Simulation summary

## monoclinic hafnium oxide, Sr-Si pair (SrHf–SiHf)
hybrid DFT (HSE06) results
complex binding energy for Fermi level in the middle of the gap (positive if bound): 0.98 eV

## Co-Ag-Cu-Al compound Co₂AgCuAl₆ (P3m1), at 3 GPa
AM05 results
electronic density of states near the Fermi level (within about 0.2 eV): 0.364 states/eV per atom